r2SCAN meta-GGA predicts that trigonal silver fulminate (AgNCO) (No. 148) (at 8 GPa) (remark: without LO-TO splitting) has a top optical phonon of 2226 cm⁻¹.
MACE-MPA-0 (machine-learned potential) gives Mo₂TiSi₃ (No. 38) (+0.75% uniaxial strain along [010]) (remark: without LO-TO splitting) a top optical phonon of 359 cm⁻¹.
HSE06 hybrid DFT predicts that Au₂HgGeS₂Te₂ (No. 42) (remark: without LO-TO splitting) has a top optical phonon of 344 cm⁻¹.
r2SCAN meta-GGA gives MgNa₂SiSe₄ (No. 121) (remark: without LO-TO splitting) a top optical phonon of 437 cm⁻¹.